Task: estimate the r2SCAN result for orthorhombic OsSr2CsO5 in Immm.
Answer: hole effective mass along b 5.8 m₀, a-axis hole effective mass 9.9 m₀ and effective hole mass along the crystallographic c axis 18 m₀

Q: What does r²SCAN+U give for monoclinic BaV2O14H2Se4 in P2_1/c?
A: The hole band mass in a direction inclined at 9° to [100] is 4.3 m₀, the hole effective mass at 9° from the normal to the ab plane is 11 m₀ and the hole effective mass along b is 42 m₀.

Q: What does r2SCAN give for monoclinic CdLi2K2F6 in C2/m?
A: The hole effective mass along b is 2.5 m₀ and the effective hole mass along the crystallographic c axis is 3.3 m₀.

Task: estimate the r²SCAN+U result for SrInMoF6 in P-31c.
Answer: in-plane (ab) hole effective mass 1.9 m₀ and effective hole mass along the crystallographic c axis 2.1 m₀

Q: What does r²SCAN+rVV10 give for triclinic C22H24O8 in P-1?
A: The hole mass 3° off the c-axis is 2.6 m₀ and the hole band mass in a direction inclined at 14° to [100] is 23 m₀.

Q: What does r2SCAN give for YbNbO4 in C2/c?
A: The hole effective mass at 5° from the normal to the bc plane is 2.3 m₀, the hole mass 5° off the c-axis is 4.5 m₀ and the hole effective mass along b is 15 m₀.

Q: What does r2SCAN give for monoclinic Ir3SnBa2O12 in C2?
A: The hole effective mass along b is 2.8 m₀, the hole effective mass at 19° from the normal to the ab plane is 8.1 m₀ and the hole band mass in a direction inclined at 19° to [100] is 17 m₀.

Task: estimate the r²SCAN+rVV10 result for trigonal U2HgI6 in P-31m.
Answer: in-plane (ab) hole effective mass 38 m₀ and effective hole mass along the crystallographic c axis 8.7 m₀

Q: What does r²SCAN+rVV10 give for C16H16O14U in P-1?
A: The hole effective mass at 10° from the b axis is 0.95 m₀ and the hole effective mass at 11° from the normal to the bc plane is 4.7 m₀.

Task: estimate the r²SCAN+rVV10 result for C7H4N3OTl in P-1.
Answer: hole effective mass at 5° from the normal to the bc plane 5.3 m₀ and hole effective mass at 4° from the b axis 7.3 m₀

Task: estimate the r²SCAN+U result for monoclinic SnCrCsF6 in Cm.
Answer: hole effective mass along b 3.0 m₀ and a-axis hole effective mass 3.6 m₀

Task: estimate the r²SCAN+rVV10 result for tetragonal Rb4SiTe4 in P4_2/nmc.
Answer: in-plane (ab) hole effective mass 4.0 m₀ and effective hole mass along the crystallographic c axis 18 m₀

Task: estimate the r²SCAN+U result for monoclinic Mn4La3CaO10 in Pc.
Answer: a-axis hole effective mass 0.33 m₀ and hole effective mass along b 4.9 m₀

Task: estimate the r²SCAN+rVV10 result for triclinic C16H14N6O in P-1.
Answer: hole effective mass along b 7.9 m₀

Task: estimate the r²SCAN+rVV10 result for kalicinite (potassium bicarbonate).
Answer: hole mass 7° off the c-axis 2.4 m₀ and hole effective mass along b 6.1 m₀

Task: estimate the r²SCAN+U result for orthorhombic FePO4 (iron phosphate) in C222_1.
Answer: a-axis hole effective mass 2.9 m₀, effective hole mass along the crystallographic c axis 3.2 m₀ and hole effective mass along b 3.4 m₀